Computed values

InAlAsP [Pmmn] by PET-OMAD-S (machine-learned potential) → unit cell volume 153.8 Å³, number of atoms in the cell 8
Bi3AsAl4O12 [R3m] by DFT-PBE → unit cell volume (hexagonal axes) 696.7 Å³, number of formula units Z 3
ZrSnS2Se2 [C2/m] by DFT (LDA) → unit cell volume (Z = 2) 274.5 Å³, volume per atom 22.87 Å³
Ga4GeSb2Se [I-42m] by r2SCAN+rVV10 → unit cell volume (16 atoms) 415.7 Å³, volume per atom 25.98 Å³
CsCl-type MgPd [Pm-3m] by DFT-PBEsol → unit cell volume 31.02 Å³, number of atoms in the cell 2, volume per atom 15.51 Å³
BeGa4Se7 [P1] by HSEsol → unit cell volume 273.4 Å³, number of formula units Z 1
double perovskite LiBa2O6I by DFT-HSE06 → unit cell volume (Z = 4) 549.9 Å³, volume per atom 13.75 Å³
NaHSe [P4mm] by rev-vdW-DF2 → unit cell volume (Z = 1) 75.54 Å³